Computed values

| compound | symmetry | theory | entropy at 298.15 K [J/(mol K)] |
|---|---|---|---|
| WP | P6̄m2 | PET-OMAD-S (machine-learned potential) | 47.92 |